Simulation summary

LuGa2 (space group Imma)
functional: r²SCAN
Ga quadrupolar coupling magnitude: 19.6 MHz
highest ν_NQR(Ga): 9.80 MHz

cubic BiPdS (space group P213)
functional: r²SCAN
S quadrupolar coupling magnitude: 4.23 MHz
highest ν_NQR(S): 2.12 MHz

orthorhombic BaIrGe2 (space group Cmcm)
functional: r²SCAN
Ge quadrupolar coupling magnitude: 27.7 MHz
highest ν_NQR(Ge): 4.46 MHz

tetragonal BaCuN (space group P42/mmc)
functional: r²SCAN
Cu quadrupolar coupling magnitude: 44.8 MHz
highest ν_NQR(Cu): 22.8 MHz
electric field gradient Vzz at N: 4.55 ×10²¹ V/m²
N quadrupolar asymmetry parameter ηQ: 0.66
N quadrupolar coupling magnitude: 2.25 MHz
highest ν_NQR(N): 2.06 MHz

trigonal Sr2PdAl6 (space group P-3m1)
functional: r²SCAN
Pd quadrupolar coupling magnitude: 34.0 MHz
highest ν_NQR(Pd): 10.2 MHz
electric field gradient Vzz at Al: -1.88 ×10²¹ V/m²
Al quadrupolar asymmetry parameter ηQ: 0.52
Al quadrupolar coupling magnitude: 6.67 MHz
highest ν_NQR(Al): 1.91 MHz

HfZnGa (space group C2/m)
functional: r²SCAN
Zn quadrupolar coupling magnitude: 7.81 MHz
highest ν_NQR(Zn): 2.23 MHz
electric field gradient Vzz at Ga: 5.68 ×10²¹ V/m²
Ga quadrupolar asymmetry parameter ηQ: 0.09
Ga quadrupolar coupling magnitude: 23.5 MHz
highest ν_NQR(Ga): 11.8 MHz

monoclinic Ba2Ir2Ge2B (space group C2/m)
functional: r²SCAN
Ge quadrupolar coupling magnitude: 42.5 MHz
highest ν_NQR(Ge): 7.04 MHz
electric field gradient Vzz at B: -2.75 ×10²¹ V/m²
B quadrupolar asymmetry parameter ηQ: 0.11
B quadrupolar coupling magnitude: 2.70 MHz
highest ν_NQR(B): 1.35 MHz

ScZrNi10 (space group Pmmm)
functional: r²SCAN
Zr quadrupolar coupling magnitude: 40.6 MHz
highest ν_NQR(Zr): 12.2 MHz

rhombohedral NiMnTeS (space group R3m)
functional: r2SCAN+rVV10
S quadrupolar coupling magnitude: 3.94 MHz
highest ν_NQR(S): 1.97 MHz

Na2BaThF8 (space group C2)
functional: r²SCAN
Th quadrupolar coupling magnitude: 1909 MHz
highest ν_NQR(Th): 570 MHz

orthorhombic Na5IO4Cl2 (space group Amm2)
functional: r²SCAN
Cl quadrupolar coupling magnitude: 4.78 MHz
highest ν_NQR(Cl): 2.55 MHz

tetragonal La2CrPd3As4 (space group P-4m2)
functional: r²SCAN
Cr quadrupolar coupling magnitude: 2.34 MHz
highest ν_NQR(Cr): 1.17 MHz

Ag3TeS3Br (space group R3m)
functional: r2SCAN+rVV10
S quadrupolar coupling magnitude: 30.8 MHz
highest ν_NQR(S): 16.1 MHz
electric field gradient Vzz at Br: -13.1 ×10²¹ V/m²
Br quadrupolar asymmetry parameter ηQ: 0.00
Br quadrupolar coupling magnitude: 97.5 MHz
highest ν_NQR(Br): 48.7 MHz

tetragonal LaTi2Rh2 (space group I4/mmm)
functional: r²SCAN
Ti quadrupolar coupling magnitude: 24.7 MHz
highest ν_NQR(Ti): 5.30 MHz
electric field gradient Vzz at Rh: -9.99 ×10²¹ V/m²
Rh quadrupolar asymmetry parameter ηQ: 0.00

tetragonal NiZnSi (space group P4/nmm)
functional: r²SCAN
Zn quadrupolar coupling magnitude: 13.6 MHz
highest ν_NQR(Zn): 4.09 MHz
electric field gradient Vzz at Si: -2.26 ×10²¹ V/m²
Si quadrupolar asymmetry parameter ηQ: 0.00

orthorhombic TaIr2Zn (space group Pmmm)
functional: r²SCAN
Zn quadrupolar coupling magnitude: 5.73 MHz
highest ν_NQR(Zn): 1.71 MHz

monoclinic LiSrCoF6 (space group P21/c)
functional: r2SCAN+U
Sr quadrupolar coupling magnitude: 16.1 MHz
highest ν_NQR(Sr): 2.53 MHz
electric field gradient Vzz at Co: 21.6 ×10²¹ V/m²
Co quadrupolar asymmetry parameter ηQ: 0.13
Co quadrupolar coupling magnitude: 219 MHz
highest ν_NQR(Co): 46.8 MHz

trigonal RbTaTeO6 (space group P-31c)
functional: r²SCAN
Ta quadrupolar coupling magnitude: 913 MHz
highest ν_NQR(Ta): 196 MHz
electric field gradient Vzz at Te: -0.079 ×10²¹ V/m²
Te quadrupolar asymmetry parameter ηQ: 0.00
electric field gradient Vzz at O: 9.33 ×10²¹ V/m²
O quadrupolar asymmetry parameter ηQ: 0.15

tetragonal MgMnPt2 (space group I4/mmm)
functional: r²SCAN
Mn quadrupolar coupling magnitude: 16.6 MHz
highest ν_NQR(Mn): 4.97 MHz

orthorhombic Sc4CuS2 (space group Cmcm)
functional: r²SCAN
S quadrupolar coupling magnitude: 0.241 MHz
highest ν_NQR(S): 0.122 MHz

orthorhombic Ta2PdTe5 (space group Cmcm)
functional: r2SCAN+rVV10
Ta quadrupolar coupling magnitude: 683 MHz
highest ν_NQR(Ta): 145 MHz

hexagonal CaNi2Rh3 (space group P6/mmm)
functional: r²SCAN
Ni quadrupolar coupling magnitude: 5.11 MHz
highest ν_NQR(Ni): 2.55 MHz
electric field gradient Vzz at Rh: 3.03 ×10²¹ V/m²
Rh quadrupolar asymmetry parameter ηQ: 0.44

rhombohedral NaSbTeS (space group R3m)
functional: r2SCAN+rVV10
S quadrupolar coupling magnitude: 3.49 MHz
highest ν_NQR(S): 1.74 MHz

tetragonal CuAl2AsSe2 (space group I-4m2)
functional: r²SCAN
Al quadrupolar coupling magnitude: 2.99 MHz
highest ν_NQR(Al): 0.870 MHz
electric field gradient Vzz at As: 0.88 ×10²¹ V/m²
As quadrupolar asymmetry parameter ηQ: 0.00
As quadrupolar coupling magnitude: 6.63 MHz
highest ν_NQR(As): 3.32 MHz

BaLaAg3 (space group Cmcm)
functional: r²SCAN
La quadrupolar coupling magnitude: 5.22 MHz
highest ν_NQR(La): 1.12 MHz

tetragonal Sc5Mg2Hf (space group I4/mmm)
functional: r²SCAN
Hf quadrupolar coupling magnitude: 374 MHz
highest ν_NQR(Hf): 80.2 MHz

MgZrGaAl (space group Pmmm)
functional: r²SCAN
Zr quadrupolar coupling magnitude: 3.93 MHz
highest ν_NQR(Zr): 1.13 MHz
electric field gradient Vzz at Ga: 7.52 ×10²¹ V/m²
Ga quadrupolar asymmetry parameter ηQ: 0.71
Ga quadrupolar coupling magnitude: 31.1 MHz
highest ν_NQR(Ga): 16.8 MHz

tetragonal CeCo2Ge2 (space group I4/mmm)
functional: r²SCAN
Ge quadrupolar coupling magnitude: 43.3 MHz
highest ν_NQR(Ge): 7.21 MHz

cubic Ba2FeRuO6 (space group Fm-3m)
functional: r2SCAN+U
O quadrupolar coupling magnitude: 5.80 MHz
highest ν_NQR(O): 1.74 MHz

monoclinic MgIr2Cu (space group C2/m)
functional: r²SCAN
Cu quadrupolar coupling magnitude: 23.5 MHz
highest ν_NQR(Cu): 12.2 MHz

orthorhombic MgHfZn3 (space group Cmcm)
functional: r²SCAN
Hf quadrupolar coupling magnitude: 2460 MHz
highest ν_NQR(Hf): 527 MHz

orthorhombic CsPdH2 (space group Cmcm)
functional: r²SCAN
Pd quadrupolar coupling magnitude: 288 MHz
highest ν_NQR(Pd): 80.4 MHz
electric field gradient Vzz at H: -0.52 ×10²¹ V/m²
H quadrupolar asymmetry parameter ηQ: 0.40
H quadrupolar coupling magnitude: 0.036 MHz
highest ν_NQR(H): 0.030 MHz